| formula | symmetry | method | remark | magnetic moment [μB per formula unit] |
|---|---|---|---|---|
| trigonal RuLiF₆ | P312 | BLYP | another spin order may be lower | 3.00 |
| tetragonal MgSr₄BaSiTe₄ | P4/nmm | DFT (r2SCAN) | - | 0.00 |
| cubic RhBaSb | P2₁3 | DFT (r2SCAN) | - | 0.00 |
| Li2SrPb | Fm-3m | DFT (r2SCAN) | - | 0.00 |
| rhombohedral Ni₂ScGe | R-3m | DFT (r2SCAN) | - | 0.00 |
| monoclinic Cd₃MgGeS₆ | Cc | hybrid DFT (HSE06) | - | 0.00 |
| orthorhombic SnTiSb | Fddd | DFT (r2SCAN) | - | 0.00 |
| tetragonal Bi₃Ac₄Po | I4/mmm | r2SCAN+rVV10 | - | 0.00 |